orthorhombic BaSnTi₂O₆ in Pmm2 | PBE | unit cell volume 152.0 Å³ | number of formula units Z 1
hexagonal Y₂PbB₂ in P-6m2 | r2SCAN | unit cell volume (5 atoms) 91.50 Å³ | volume per atom 18.30 Å³